Mg₂Cd₂SSe₃ (P3m1, #156), -1% isotropic strain within the (112̄0) plane; r2SCAN; lowest zone-center optical phonon frequency (negative if imaginary) 30.38 cm^-1; mean electronic dielectric constant ε_∞ 5.003; static refractive index n(0) averaged over directions 2.237
CaPdBi₂O₆ (R3, #146); PBEsol; lowest zone-center optical phonon frequency (negative if imaginary) 76.90 cm^-1
HfTi₂SiC₄ (P3m1, #156); PBEsol; lowest zone-center optical phonon frequency (negative if imaginary) 72.45 cm^-1
BaSr₂CdTe₄ (Cmmm, #65); PBEsol; lowest zone-center optical phonon frequency (negative if imaginary) 34.44 cm^-1
P4Se3 (Pnma), on the lattice of As4Se3; PET-OMat-S+D3(BJ) (machine-learned potential); lowest zone-center optical phonon frequency (negative if imaginary) 16.63 cm^-1
Sr2BiSb2 (Immm), on the lattice of Ba2BiSb2; PBEsol; lowest zone-center optical phonon frequency (negative if imaginary) 53.83 cm^-1
TeSe₂ (R3̄m, #166), uniaxial strain ∥ [11̄00]: +0.5%; r2SCAN+D3(BJ); lowest zone-center optical phonon frequency (negative if imaginary) 73.75 cm^-1
Au₂CuZn (P4/mmm, #123); MACE-MPA-0 (machine-learned potential) (remark: doubtful: it relaxed to a cell whose proportions differ from the given one's by over 8%); lowest zone-center optical phonon frequency (negative if imaginary) 67.04 cm^-1
KSbTe₂ (C2/c, #15); PBEsol; lowest zone-center optical phonon frequency (negative if imaginary) 27.32 cm^-1
Ba₂PtZn (Amm2, #38); PET-OMAD-S (machine-learned potential); lowest zone-center optical phonon frequency (negative if imaginary) 50.18 cm^-1
La₂Ir₃Ge (R3̄m, #166); HSE06; lowest zone-center optical phonon frequency (negative if imaginary) 34.74 cm^-1
SICl (P1), on the lattice of SeICl; HSE06+D3; lowest zone-center optical phonon frequency (negative if imaginary) 30.30 cm^-1
2H-BaNiO3 (P63/mmc), +2% biaxial strain in the (0001) plane; r2SCAN; lowest zone-center optical phonon frequency (negative if imaginary) 20.62 cm^-1; mean electronic dielectric constant ε_∞ 5.417; static refractive index n(0) averaged over directions 2.327
Cs3LaY2S6 (Cm); r2SCAN; lowest zone-center optical phonon frequency (negative if imaginary) 55.74 cm^-1; mean electronic dielectric constant ε_∞ 4.506; static refractive index n(0) averaged over directions 2.123
LaCO₃F (P6̄2m, #189), [0001], [112̄0] shear strain component = +2.4%; r2SCAN; lowest zone-center optical phonon frequency (negative if imaginary) 54.50 cm^-1; mean electronic dielectric constant ε_∞ 3.104; static refractive index n(0) averaged over directions 1.762
SiC₂N₄ (Pn3̄m, #224), under an applied pressure of 1 GPa; r2SCAN+D4; lowest zone-center optical phonon frequency (negative if imaginary) -107.6 cm^-1; mean electronic dielectric constant ε_∞ 2.477; static refractive index n(0) averaged over directions 1.574; double refraction (n_e − n_o) 0.000